Computed values

| compound | space group | theory | remark | result |
|---|---|---|---|---|
| orthorhombic Ag2S | Cmcm | PET-OMat-S (machine-learned potential) | doubtful: it relaxed to a cell whose proportions differ from the given one's by over 8% | volume of the conventional unit cell 273.1 Å³; number of formula units Z 4 |
| monoclinic Sn2Ga2O5 | C2/m | r2SCAN+rVV10 | - | unit cell volume (Z = 2) 275.6 Å³ |
| orthorhombic In5MgBa6 | Cmmm | r2SCAN | - | unit-cell volume 946.8 Å³; number of formula units Z 2; volume per atom 39.45 Å³ |
| hexagonal CuAgS | P63/mmc | vdW-DF-cx | doubtful: it relaxed to a cell whose proportions differ from the given one's by over 8% | cell volume 94.27 Å³; number of formula units Z 2; volume per atom 15.71 Å³ |
| orthorhombic Ga3Ni4Mg2 | Cmce | r2SCAN | - | volume of the conventional unit cell 499.0 Å³; number of formula units Z 4 |
| Pd2HfIn | Fm-3m | r2SCAN | - | unit cell volume (16 atoms) 280.5 Å³ |
| L10 PdPt | - | r2SCAN | - | cell volume (2 atoms) 30.21 Å³ |
| triclinic SrTlCs2Br5 | P-1 | r2SCAN | - | cell volume V (18 atoms) 856.6 Å³ |
| hexagonal Fe3WSc2 | P63/mmc | r2SCAN | - | unit-cell volume (Z = 2) 184.0 Å³ |
| trigonal MoTa2 | P-3m1 | PET-OMAD-S (machine-learned potential) | - | volume of the conventional unit cell 50.44 Å³; number of formula units Z 1 |
| stishovite (SiO2) | P42/mnm | BKS (force field) | - | cell volume V 45.75 Å³; number of formula units Z 2 |
| Ta3Re2C3 | I4/mmm | r2SCAN | - | cell volume V 193.1 Å³; number of formula units Z 2 |
| tetragonal In2Rh3Nb | P4/mmm | HSE06 | - | unit-cell volume 96.24 Å³; number of atoms in the cell 6 |
| orthorhombic WAs | Cmcm | SevenNet-0 (machine-learned potential) | doubtful: it relaxed to a cell whose proportions differ from the given one's by over 8% | unit cell volume 389.6 Å³; number of atoms in the cell 24 |
| Ba2Mg4InSn3 | P-4m2 | PET-OMat-S (machine-learned potential) | - | conventional cell volume (10 atoms) 298.3 Å³; volume per atom 29.83 Å³ |
| Li3Ge | Fm-3m | r2SCAN | - | cell volume V 238.2 Å³; number of formula units Z 4 |
| HgZnSe2 | I-42d | Stillinger-Weber (force field) | - | conventional cell volume (16 atoms) 405.2 Å³ |
| LuAgTe2 | P3m1 | r2SCAN+rVV10 | - | unit cell volume (4 atoms) 121.3 Å³ |
| monoclinic SnIn2Ag4Sb | Pm | PBEsol | - | cell volume V (8 atoms) 169.7 Å³ |
| orthorhombic Sn2Pd3Ag3 | Pmm2 | SevenNet-0 (machine-learned potential) | - | cell volume V 141.6 Å³; number of atoms in the cell 8 |
| orthorhombic NbAlPtO6 | Pna21 | r2SCAN | - | volume of the conventional unit cell (36 atoms) 412.6 Å³ |
| ZnIn2Te4 | I-4 | r2SCAN | - | volume of the conventional unit cell 480.6 Å³; number of formula units Z 2; volume per atom 34.33 Å³ |
| monoclinic Ga3InN3As | Cm | PBEsol | - | unit cell volume 238.6 Å³; number of formula units Z 2; volume per atom 14.91 Å³ |
| monoclinic Au5W | P2/m | MACE-MPA-0 (machine-learned potential) | - | conventional cell volume (Z = 1) 106.1 Å³ |